Simulation summary

Compound; Space group; System; Method; Remark; Work function [eV]
tetragonal MgSc2Ir(110) surface; P4/mmm; d_slab = 13.2 Å; TM; -; 3.60
orthorhombic La2RhSn4(110) surface; Amm2; d_slab = 8.1 Å; HSE12s; -; 3.57
cubic AlNb4Te4Se4(311) surface; F-43m; top layer TeSe (out of TeSe2), then Al; r2SCAN+rVV10; -; 5.00
Au2InGa; P21/m; (100) surface, ending in Ga over In; DFT (r2SCAN); -; 4.27
rhombohedral Ba2Mg17(01-12) surface; R-3m; top layer 2 Mg, then Ba; DFT (r2SCAN); -; 3.29
orthorhombic LaCuGe2(001) surface; Cmcm; d_slab = 8.4 Å; DFT (PBEsol); -; 3.76
L12 LuPd3(110) surface; -; -; r2SCAN+rVV10; -; 4.24
monoclinic molybdenum tetraphosphide (MoP4); C2/c; (110) surface plane, top layer 2 P, then P; DFT (r2SCAN); -; 5.26
hexagonal La3Pd2CuIn3(0001) surface; P-62m; top layer Pd2In3, then La3Cu; DFT (r2SCAN); -; 4.23
rhombohedral LaNiCuAl(0001) surface; R3m; top layer La, then Ni; DFT (r2SCAN); -; 2.85
Nb2V3Cr; R-3m; (10-11) surface, ending in V2Cr over Nb; DFT (r2SCAN); -; 4.64
hexagonal Y6FeSb2(0001) surface; P-62m; top layer Y3Sb2, then Y3Fe; r2SCAN+rVV10; -; 3.25
tetragonal YZnRhGe2(100) surface; I-4m2; d_slab = 8.0 Å; DFT (PBEsol); -; 3.80
Sr3Ru2O7; I4/mmm; (103) surface, ending in O over RuO; DFT (r2SCAN); -; 4.97
PuRu; Pm-3m; (110) surface, 7.0 Å film; DFT (PBEsol); doubtful; 3.22
tetragonal Co4Pd4Zn(301) surface; I4/mmm; -; DFT (r2SCAN); -; 4.78
cubic Y2RuCo(110) surface; Fm-3m; d_slab = 7.1 Å; PBEsol+SOC; -; 3.77
tetragonal MgSc2Fe(110) surface; P4/mmm; d_slab = 11.0 Å; DFT (PBEsol); -; 3.73
Sc3Ni2Zn9; Immm; (011) surface, no spin; DFT (r2SCAN); -; 4.14
tetragonal Li2TmPd2(001) surface; I4/mmm; -; DFT (r2SCAN); -; 2.70
orthorhombic RhBi3(001) surface; Pnma; top layer Bi, then Bi and Bi; r2SCAN+rVV10; -; 3.94
Ti10GaSb6; P-31m; (10-10) surface; DFT (r2SCAN); -; 4.33
hexagonal LaPdSn(0001) surface; P-62m; top layer Pd2Sn3, then La3Pd; DFT (r2SCAN); -; 4.58
MoSi2-type Hf2Cu; I4/mmm; (116) surface; DFT (r2SCAN); -; 3.47
orthorhombic Y3Mg2Au3In(131) surface; Amm2; top layer half a plane of MgAu, then Y; DFT (r2SCAN); -; 3.63
L12 triiron aluminide(110) surface; -; top layer FeAl, then 2 Fe; DFT (r2SCAN); -; 4.03
hexagonal HoIrIn(0001) surface; P-62m; top layer Ho3Ir, then Ir2In3; DFT (r2SCAN); -; 3.33
hexagonal Tb5Si3B(10-10) surface; P63/mcm; top layer Si, then Tb; DFT (r2SCAN); -; 4.50
orthorhombic SrIn(131) surface; Fdd2; top layer 2 Sr, then In; DFT (r2SCAN); -; 2.74
tetragonal Nb3Ge2(111) surface; P4/mbm; -; DFT (PBEsol); -; 4.52
orthorhombic La2Sn5(010) surface; Cmmm; top layer Sn, then La; DFT (r2SCAN); -; 3.33
tetragonal LuMn4Si2(310) surface; P42/mnm; -; DFT (r2SCAN); -; 4.28